Crystal; Symmetry; Theory; Direct absorption edge (α = 1 μm⁻¹) [eV]; Calculated offset of the absorption onset above the band gap [eV]; Direct absorption edge (α = 10 μm⁻¹) [eV]; Direct-transition absorption coefficient α(589 nm) [per μm]; Ideal solar conversion efficiency of a 0.5 micron thick PV cell without phonon-assisted absorption [%]
K₃BN₂; R3̄c; r2SCAN shifted to the HSE06 gap; 3.71; 0.80; 4.97; 0.00; 1.1
C₂₈H₂₈CdCl₂N₈; P1̄; r2SCAN+rVV10 shifted to the HSE06 gap; 4.96; 0.07; 5.38; 0.00; 0.0
ThH₂Cl₂; R3̄m; r2SCAN+rVV10 shifted to the HSE06 gap; 4.48; 0.65; 4.54; 0.00; 0.0
K₂MnBr₄; P2₁/m; r2SCAN+U+rVV10 shifted to the HSE06 gap; 5.07; 0.19; 5.86; 0.00; 0.0
NaLi₂TlI₄; I4̄2m; r2SCAN+rVV10 shifted to the HSE06 gap; 4.19; 0.23; 4.23; 0.00; 0.0
CsLiHgF₄; P2₁/m; r2SCAN shifted to the HSE06 gap; 5.22; 0.70; 5.68; 0.00; 0.0
MnOF; Imma; r2SCAN+U shifted to the HSE06 gap; 3.67; 0.41; 3.83; 0.00; 0.7
CaFe(NO)(CN)5·4H2O; P-1; r2SCAN+rVV10 shifted to the HSE06 gap; 4.15; 0.02; 4.83; 0.00; 0.0